Li3Ag2F4 in P3m1 was studied in r²SCAN, where its volume of the conventional unit cell (Z = 1) equals 105.1 Å³. Within PET-MAD-S 1.6 (machine-learned potential), ZrOs in Pm-3m is found to have a cell volume V of 35.04 Å³ and a number of atoms in the cell of 2. Within GGA-PBEsol, K3InCl6 in Fm-3m is found to have a volume of the conventional unit cell (Z = 4) of 1255 Å³. Ga2AlAs3 in I-4m2 was studied in GGA-PBE, where its cell volume (Z = 2) equals 286.3 Å³ and its volume per atom equals 23.86 Å³. bismuth in I4/mmm was studied in optB88-vdW (remark: doubtful), where its volume of the conventional unit cell equals 64.60 Å³, its number of atoms in the cell equals 2 and its volume per atom equals 32.30 Å³. Within GGA-PBE, Ta3Ti2C5 in C2/m is found to have a cell volume of 216.8 Å³ and a number of atoms in the cell of 20. Within r²SCAN, Nb5CuSn3 in P63/mcm is found to have a volume of the conventional unit cell of 330.1 Å³ and a number of formula units Z of 2. YRuBeB in Pna21 was studied in r²SCAN, where its volume of the unit cell equals 213.6 Å³ and its number of formula units Z equals 4. KTi2OTe2 in P4/mmm was studied in r²SCAN+rVV10, where its unit cell volume equals 139.4 Å³ and its number of atoms in the cell equals 6. GeSSe in P3m1 was studied in PBE+D3(BJ), where its cell volume V (3 atoms) equals 62.25 Å³. Within GGA-PBEsol, cesium tetrabromogallate in Pnma is found to have a volume of the unit cell of 900.0 Å³ and a number of atoms in the cell of 24. NbAg in Pm-3m was studied in GGA-PBE, where its cell volume V equals 36.12 Å³ and its number of atoms in the cell equals 2. germanium telluride in P212121 was studied in rev-vdW-DF2, where its cell volume equals 483.1 Å³, its number of atoms in the cell equals 16 and its volume per atom equals 30.19 Å³. Within r²SCAN, LiTaWO6 in R3 is found to have a unit-cell volume (hexagonal axes) of 312.1 Å³, a number of formula units Z of 3 and a volume per atom of 11.56 Å³. PbP2O6 in P-31m was studied in HSEsol, where its conventional cell volume (Z = 1) equals 97.65 Å³. NaOH·3H2O in Cmc21 was studied in r²SCAN+rVV10, where its unit cell volume (Z = 4) equals 355.2 Å³. NaLiCrO4 in I-4 was studied in PBEsol+U, where its cell volume V (14 atoms) equals 209.1 Å³ and its volume per atom equals 14.93 Å³. RbNi2F6 in C2/c was studied in PBE+U, where its unit-cell volume equals 542.2 Å³ and its number of atoms in the cell equals 36. Ti2N2O in I4/mmm was studied in DFT-LDA, where its unit cell volume equals 136.4 Å³ and its number of atoms in the cell equals 10. MnPd2Zn in I4/mmm was studied in r²SCAN, where its cell volume V (8 atoms) equals 114.8 Å³ and its volume per atom equals 14.35 Å³. Within r²SCAN, CaY3Pd4 in Im-3m is found to have a cell volume V (16 atoms) of 341.6 Å³. Sr2CdO2ClBr in I4mm was studied in r²SCAN, where its unit cell volume (14 atoms) equals 291.7 Å³. Pd6AgZn in C2/m was studied in r²SCAN, where its cell volume equals 239.8 Å³ and its number of formula units Z equals 2. Y6C2N in C2/m was studied in r²SCAN+rVV10, where its cell volume equals 398.5 Å³, its number of formula units Z equals 2 and its volume per atom equals 22.14 Å³.